DFT results

crystal & space group & system & functional & result & experimental value \\
\hline
hexagonal ZnZrN$_{2}$ & P6$_{3}$/mmc & - & PET-OMAD, quasi-harmonic to first order, at constant pressure (on a structure that the potential relaxed and DFT didn't) & heat capacity at constant pressure at 300 K by a learned potential 77.2 J/(mol K) & - \\
rhombohedral TlScSe$_{2}$ & R$\bar{3}$m & - & r2SCAN+rVV10, harmonic & upper-to-lower edge frequency ratio of the lowest phonon band gap from dispersion-corrected r2SCAN (1 if no gap) 1; zero-point energy (r2SCAN) 23.2 meV per atom; vibrational contribution to the entropy at 298 K using the r²SCAN functional 170.4 J/(mol K) & - \\
orthorhombic Mn$_{5}$Cu$_{8}$Sb & Cmmm & - & PET-OMat, harmonic (on a structure that the potential relaxed and DFT didn't) & edge ratio ν$_{high}$/ν$_{low}$ of the lowest-lying vibrational band gap predicted by an ML potential (1 for a gapless spectrum) 1; MLIP zero-point energy E$_{ZPE}$ 30.6 meV per atom; harmonic lattice entropy at 298 K from ML force field phonons 462 J/(mol K); lattice specific heat C$_{v}$ at 298 K (harmonic phonons, ML potential) 330 J/(mol K) & - \\
orthorhombic ScNb$_{2}$As & Cmcm & - & a learned potential, harmonic, at constant volume, on a structure that the potential relaxed and DFT didn't & lattice specific heat C$_{v}$ at 298 K (harmonic phonons, ML potential) 92.8 J/(mol K) & - \\
zinc-blende BeS & F-43m & - & PET-OMAD-S (machine-learned potential) & orientation-averaged linear thermal expansion coefficient α$_{L}$(300 K) 5.721 10⁻⁶/K; Grüneisen coefficient at a temperature of 300 K 0.750; constant-pressure heat capacity at 300 K 36.36 J/(mol K); third-law entropy at 298.15 K 30.64 J/(mol K) & heat capacity 34 J/(mol K) (298 K), standard entropy 8.4 cal/(mol K) (298 K) \\
TaMoRuSb & P4/nmm & element: Sb & a learned potential, harmonic, on a structure that the potential relaxed and DFT didn't & edge ratio ν$_{high}$/ν$_{low}$ of the lowest-lying vibrational band gap predicted by an ML potential (1 for a gapless spectrum) 1; MLIP zero-point energy E$_{ZPE}$ 29.2 meV per atom; harmonic lattice entropy at 298 K from ML force field phonons 137.2 J/(mol K); MLIP-predicted mean antimony phonon frequency 159 cm⁻¹; 1D u$_{rms}$ (Sb, 298 K, ML potential) 0.062 angstrom & - \\
orthorhombic Co$_{3}$MnO$_{4}$ & Cmmm & - & a learned potential, quasi-harmonic to first order, at constant pressure, on a structure that the potential relaxed and DFT didn't & heat capacity at constant pressure at 300 K by a learned potential 171.2 J/(mol K) & - \\
tetragonal Cu$_{2}$InGaTe$_{4}$ & I$\bar{4}$ & - & PET-OMAD-S (machine-learned potential) & orientation-averaged linear thermal expansion coefficient α$_{L}$(300 K) 8.387 10⁻⁶/K; Grüneisen coefficient at a temperature of 300 K 0.897; constant-pressure heat capacity at 300 K 194.00 J/(mol K); third-law entropy at 298.15 K 339.84 J/(mol K) & - \\
cubic Al$_{4}$As$_{3}$P & P$\bar{4}$3m & - & PET-OMAD-S (machine-learned potential) & orientation-averaged linear thermal expansion coefficient α$_{L}$(300 K) 3.597 10⁻⁶/K; Grüneisen coefficient at a temperature of 300 K 0.471; constant-pressure heat capacity at 300 K 174.80 J/(mol K); third-law entropy at 298.15 K 212.40 J/(mol K) & - \\
tetragonal AcRu$_{2}$Si$_{2}$ & I4/mmm & - & PBEsol, quasi-harmonic to first order, at constant pressure & molar heat capacity C$_{p}$ at 300 K using the PBEsol functional 113.5 J/(mol K) & - \\
hexagonal NaSnP & P6$_{3}$mc & - & PET-OMAD-S (machine-learned potential) & third-law entropy at 298.15 K 111.30 J/(mol K) & - \\
ScAu4 & I4/m & - & GGA-PBEsol & lowest zone-centre optic mode frequency (negative when imaginary) 77.66 cm⁻¹; orientation-averaged linear thermal expansion coefficient α$_{L}$(300 K) 13.12 10⁻⁶/K; Grüneisen coefficient at a temperature of 300 K 2.629; constant-pressure heat capacity at 300 K 125.45 J/(mol K); third-law entropy at 298.15 K 212.45 J/(mol K) & - \\
B2 RhAl & Pm-3m & - & GGA-PBEsol & orientation-averaged linear thermal expansion coefficient α$_{L}$(300 K) 8.610 10⁻⁶/K; Grüneisen coefficient at a temperature of 300 K 1.946; constant-pressure heat capacity at 300 K 45.44 J/(mol K); third-law entropy at 298.15 K 50.18 J/(mol K) & - \\
tetragonal YNi$_{2}$B$_{2}$C & I4/mmm & - & PET-OMAD-S (machine-learned potential) & lowest zone-centre optic mode frequency (negative when imaginary) 146.3 cm⁻¹; orientation-averaged linear thermal expansion coefficient α$_{L}$(300 K) 6.373 10⁻⁶/K; Grüneisen coefficient at a temperature of 300 K 1.230; constant-pressure heat capacity at 300 K 113.58 J/(mol K); third-law entropy at 298.15 K 112.32 J/(mol K) & - \\
tetragonal Pd$_{2}$Cd$_{2}$In & P4/mbm & - & PBEsol, quasi-harmonic to first order, at constant pressure & molar heat capacity C$_{p}$ at 300 K using the PBEsol functional 124.5 J/(mol K) & - \\
Ga2Al3SiSb4 & C2 & - & PBEsol, quasi-harmonic to first order, at constant pressure, with the electrons' part, if any & molar heat capacity C$_{p}$ at 300 K using the PBEsol functional 233 J/(mol K) & - \\
orthorhombic WNiB$_{2}$ & Pmma & - & r2SCAN, harmonic, at constant volume & C$_{v}$ (r2SCAN, harmonic, T = 298 K) 74.4 J/(mol K) & - \\
hexagonal Zr$_{3}$S & P$\bar{6}$m2 & - & PET-OMAD, quasi-harmonic to first order, at constant pressure (on a structure that the potential relaxed and DFT didn't) & heat capacity at constant pressure at 300 K by a learned potential 93.2 J/(mol K) & - \\
orthorhombic BaSnH & Cmcm & - & PBEsol, harmonic & PBEsol first phonon gap edge ratio (upper/lower, 1 if gapless) 1.32; ZPE (PBEsol) 55.1 meV per atom; S$_{vib}$ (298 K, PBEsol) 103.8 J/(mol K) & - \\
orthorhombic Co$_{4}$InSe$_{4}$ & Cmmm & double counting: fixed, kelvin: 600 & PBEsol+DMFT at 600 K with a fixed double counting & share of the density of states projected onto magnetic ions at the poorer gap edge in dynamical mean-field theory (0 if there is no gap or a wide band sets it) 0.0 %; electronic heat capacity coefficient by DMFT 87.3 mJ/(mol K²) & - \\
cubic RbKNaSb & F$\bar{4}$3m & element: Na & PBEsol, harmonic & PBEsol first phonon gap edge ratio (upper/lower, 1 if gapless) 1.19; ZPE (PBEsol) 16.4 meV per atom; S$_{vib}$ (298 K, PBEsol) 198.0 J/(mol K); Na-projected mean phonon frequency from PBEsol 114 cm⁻¹; average force constant of the Na atoms from DFT-PBEsol 19 N/m; Na RMS thermal displacement per Cartesian direction at 0 K from PBEsol 0.0863 angstrom & - \\
tetragonal KNa$_{2}$AgBr$_{4}$ & I$\bar{4}$m2 & element: Ag & r2SCAN+rVV10, harmonic & high-to-low edge ratio of the lowest-lying vibrational band gap at the r2SCAN level (1 if no gap opens) 1.07; zero-point energy (r2SCAN) 18.4 meV per atom; vibrational contribution to the entropy at 298 K using the r²SCAN functional 381.6 J/(mol K); centroid of the Ag-projected phonon DOS calculated with r2SCAN 48 cm⁻¹; mean force constant of Ag (r2SCAN) 19 N/m; single-axis r.m.s. atomic displacement √⟨u²⟩ of Ag at T = 0 K (r2SCAN meta-GGA) 0.0634 angstrom & - \\
tetragonal In$_{4}$P$_{3}$Sb & I$\bar{4}$2m & - & PET-OMAD-S (machine-learned potential) & lowest zone-centre optic mode frequency (negative when imaginary) 55.34 cm⁻¹; orientation-averaged linear thermal expansion coefficient α$_{L}$(300 K) 7.423 10⁻⁶/K; Grüneisen coefficient at a temperature of 300 K 0.906; constant-pressure heat capacity at 300 K 185.76 J/(mol K); third-law entropy at 298.15 K 283.84 J/(mol K) & - \\
BeZrSi & P63/mmc & - & PET-OMAD-S (machine-learned potential) & third-law entropy at 298.15 K 55.44 J/(mol K) & - \\
tetragonal NaMnO$_{4}$ & I4$_{1}$/a & element: Na & PBEsol, harmonic & PBEsol first phonon gap edge ratio (upper/lower, 1 if gapless) 1.89; ZPE (PBEsol) 69.2 meV per atom; S$_{vib}$ (298 K, PBEsol) 153.0 J/(mol K); isochoric heat capacity at T = 298 K from harmonic lattice dynamics (DFT-PBEsol) 111.6 J/(mol K); Na-projected mean phonon frequency from PBEsol 120 cm⁻¹; Na RMS thermal displacement per Cartesian direction at 298 K from PBEsol 0.185 angstrom & - \\
B2 YMg & Pm-3m & - & GGA-PBEsol & orientation-averaged linear thermal expansion coefficient α$_{L}$(300 K) 14.09 10⁻⁶/K; Grüneisen coefficient at a temperature of 300 K 1.198; constant-pressure heat capacity at 300 K 49.78 J/(mol K); third-law entropy at 298.15 K 73.60 J/(mol K) & - \\
delafossite ScCuO$_{2}$ & R$\bar{3}$m & - & GGA-PBEsol & third-law entropy at 298.15 K 88.04 J/(mol K) & - \\
rock-salt MgS & Fm$\bar{3}$m & - & PET-OMAD-S (machine-learned potential) & orientation-averaged linear thermal expansion coefficient α$_{L}$(300 K) 19.52 10⁻⁶/K; Grüneisen coefficient at a temperature of 300 K 1.952; constant-pressure heat capacity at 300 K 46.66 J/(mol K); third-law entropy at 298.15 K 50.82 J/(mol K) & linear thermal expansion coefficient 14.6 10⁻⁶/K (cubic), heat capacity 45.6 J/(mol K) (298 K), standard entropy 50 J/(mol K) (298 K) \\
Cu3Au-type TaIr$_{3}$ & - & - & PET-OMAD-S (machine-learned potential) & lowest zone-centre optic mode frequency (negative when imaginary) 135.8 cm⁻¹; orientation-averaged linear thermal expansion coefficient α$_{L}$(300 K) 5.989 10⁻⁶/K; Grüneisen coefficient at a temperature of 300 K 2.140; constant-pressure heat capacity at 300 K 96.68 J/(mol K); third-law entropy at 298.15 K 138.00 J/(mol K) & - \\
rhombohedral AgLaO$_{2}$ & R$\bar{3}$m & - & PBEsol, quasi-harmonic to first order, at constant pressure & molar heat capacity C$_{p}$ at 300 K using the PBEsol functional 86.0 J/(mol K) & - \\
NaCo2P2 & I4/mmm, #139 & - & a learned potential, harmonic, on a structure that the potential relaxed and DFT didn't & edge ratio ν$_{high}$/ν$_{low}$ of the lowest-lying vibrational band gap predicted by an ML potential (1 for a gapless spectrum) 1.31; MLIP zero-point energy E$_{ZPE}$ 45.8 meV per atom; harmonic lattice entropy at 298 K from ML force field phonons 126.5 J/(mol K) & - \\
TlInPb2 & R-3m & - & PBEsol, harmonic & PBEsol first phonon gap edge ratio (upper/lower, 1 if gapless) 1; ZPE (PBEsol) 9.8 meV per atom; S$_{vib}$ (298 K, PBEsol) 244.4 J/(mol K) & - \\